scheelite-type YVO4, hydrogen interstitial defect by HSE => ε(+/0) − E_v 2.70 eV, E_c − ε(+/0) 1.70 eV
Ta3O6N (space group Cm), N vacancy, site 2a at 0.94 0 0.79 by r2SCAN with HSE06 band edges (remark: further charges may be stable; By its imaginary polar vibration the perfect crystal would distort at 0 K, and these numbers are for the undistorted form) => ε(3+/2+) − E_v 2.49 eV, E_c − ε(3+/2+) 0.83 eV, ε(2+/+) − E_v 2.75 eV, E_c − ε(2+/+) 0.58 eV
zincblende ZnSe (space group F-43m, no. 216), defect pair of nitrogen replacing selenium and the zinc vacancy by r²SCAN (remark: N_Se–v_Zn can rearrange into a lower defect) => ε(2−/3−) − E_v 1.93 eV
BaGaSnH (space group P3m1), interstitial Ba by r2SCAN with HSE06 band edges (remark: further charges may be stable) => ε(2+/+) − E_v 0.80 eV, E_c − ε(2+/+) 0.02 eV